At the HSE06@PBE level, Ca2NF [P-3m1] shows a calculated band gap of 2.58 eV.